Simulation summary

La₄NSeS₂ (No. 10) was studied in DFT (r2SCAN), where its electric field gradient (EFG) Vzz at nitrogen nuclei equals -0.32 ×10²¹ V/m², its electric field gradient asymmetry η at the nitrogen nucleus equals 0.72, its magnitude of CQ(N) equals 0.157 MHz, its frequency of the uppermost N NQR line equals 0.146 MHz, its electric field gradient (EFG) Vzz at selenium nuclei equals -1.08 ×10²¹ V/m² and its electric field gradient asymmetry η at the selenium nucleus equals 0.71.

Within DFT (r2SCAN), Rb6Te2O9 (C2/c) is found to have a mean Bader atomic volume of rubidium of 26.4 Å3, a mean Bader atomic volume of tellurium of 12.3 Å3 and a mean Bader atomic volume of oxygen of 18.9 Å3.

Mg2SeBr2 (P-3m1) was studied in r2SCAN+rVV10, where its conduction-band effective mass equals 0.43 mₑ.

MoCrNi₆ (No. 69) was studied in DFT (r2SCAN), where its electric field gradient (EFG) Vzz at molybdenum nuclei equals -2.96 ×10²¹ V/m², its electric field gradient asymmetry η at the molybdenum nucleus equals 0.13, its magnitude of CQ(Mo) equals 1.57 MHz, its frequency of the uppermost Mo NQR line equals 0.471 MHz, its electric field gradient (EFG) Vzz at chromium nuclei equals 0.83 ×10²¹ V/m² and its electric field gradient asymmetry η at the chromium nucleus equals 0.39.

Within hybrid DFT (HSE06), Na₂LiInBr₄ (No. 63) is found to have a calculated minimum direct band gap of 4.26 eV and a calculated Eg (with SOC) of 4.17 eV.

Within DFT (r2SCAN), La₅NiGe₂ (No. 55) is found to have a magnitude of CQ(Ge) of 18.5 MHz and a frequency of the uppermost Ge NQR line of 2.96 MHz.

Within r2SCAN+U+rVV10, RbCoCl₃ (No. 194) (at T = 300 K) is found to have a κL along a in a single 100 nm grain of 0.57 W/mK, an intragrain lattice thermal conductivity along b for a grain size of 100 nm of 0.57 W/mK and a phonon thermal conductivity in the c direction inside one 100 nm grain of 2.5 W/mK.

Within DFT (r2SCAN), Sc₃RhIr₂Sn₃ (No. 189) is found to have a density of states at the Fermi energy of 0.44 per eV per atom.

Mn₂Au₃Al₃ (No. 193) was studied in DFT (r2SCAN), where its calculated Eg equals 0.00 eV.

Within hybrid DFT (HSE06), monoclinic NbTe₂ (No. 12) is found to have an electronic DOS in a window of about ±0.4 eV centered on the Fermi energy of 0.321 states/eV per atom.

A statistically disordered mixed crystal of GaSb₁₋ₓAsₓ (x = 0.378) (No. 216) was studied in r2SCAN+rVV10, where its heat of mixing equals 23.5 meV atom⁻¹, its regular-solution interaction parameter equals 0.200 eV per shared site, its crystal density equals 5.53 g cm⁻³ and its excess volume over the linear Vegard interpolation between end members equals 0.1 %.

The 99Ru Mössbauer resonance in Ru₂HfGe (No. 225) was studied in DFT (r2SCAN), where its Ru isomer shift δ (vs. Ru metal) equals -0.56 mm/s and its Ru quadrupole coupling constant equals 0.00 mm/s.